Simulation summary

Within r2SCAN+rVV10, orthorhombic Ba$_2$CaBi$_2$ (Ibam) is found to have an elastic constant (C11) of 31.9 GPa, an elastic constant (C12) of 27.4 GPa, an elastic constant (C13) of 17.8 GPa, an elastic constant (C22) of 54.5 GPa, an elastic constant (C23) of 11.9 GPa and an elastic constant (C33) of 49.9 GPa.
Within r2SCAN+rVV10, cubic K$_3$SbTe$_3$ (P2$_1$3) is found to have a shear modulus of 7.6 GPa, a Young's modulus of 19.1 GPa, a Poisson ratio of 0.26, a density of 3.78 g/cm³, a hydrostatic bulk modulus of 13.2 GPa and a universal anisotropy index of 0.05.